Crystal  Symmetry  Method  Result  experimental value
hexagonal SrPd9SbP4  P63mc  r2SCAN meta-GGA  ρ 8.05 g/cc; energy of cohesion 4.25 eV/atom; density of states at the Fermi level 0.511 per eV per atom  -
tetragonal MnFeN2  P-4m2  r2SCAN meta-GGA  ρ 5.34 g/cc; decomposition energy (negative if stable) 52 meV per atom; energy of cohesion 4.68 eV/atom; density of states at the Fermi level 0.36 per eV per atom  -
UO2(OH)2  Cmce  r²SCAN+rVV10  ρ 6.87 g/cc; decomposition energy (negative if stable) -8 meV per atom; energy of cohesion 5.47 eV/atom  density 6.73 g/cm³ (α)
rhombohedral Be2ZnP2  R3m  DFT (PBEsol)  ρ 3.26 g/cc  -
monoclinic SrBi2O4  C2/m  r²SCAN+rVV10  ρ 7.61 g/cc; decomposition energy (negative if stable) -24 meV per atom; energy of cohesion 4.54 eV/atom  density 7.392 g/cm³ (from XRD lattice parameters)
Ca3SbCl9  Pm-3m  r²SCAN+rVV10  ρ 3.00 g/cc; decomposition energy (negative if stable) 179 meV per atom; energy of cohesion 3.74 eV/atom  -
tetragonal vanadyl molybdate  P4/n  r²SCAN+U+rVV10  ρ 4.28 g/cc; decomposition energy (negative if stable) 55 meV per atom  -
TlNb3Te3  P63/m  r²SCAN+rVV10  ρ 7.53 g/cc; decomposition energy (negative if stable) 72 meV per atom; energy of cohesion 4.68 eV/atom; density of states at the Fermi level 0.19 per eV per atom  -
NaPtB  Pbam  r2SCAN meta-GGA  ρ 8.33 g/cc; decomposition energy (negative if stable) -2 meV per atom; energy of cohesion 4.68 eV/atom; density of states at the Fermi level 0.20 per eV per atom  -
MnSbO4  P21/c  r²SCAN+U  ρ 5.92 g/cc  -
monoclinic RbAlTe2O8  C2/m  r2SCAN meta-GGA  ρ 4.25 g/cc; decomposition energy (negative if stable) 151 meV per atom; energy of cohesion 4.16 eV/atom  -
monoclinic Ag2AsS2  C2/m  r²SCAN+rVV10  ρ 5.07 g/cc; decomposition energy (negative if stable) 64 meV per atom; energy of cohesion 3.20 eV/atom  Ag2AsS2 (dervillite, P2/c): density 5.62 g/cm³ (X-ray)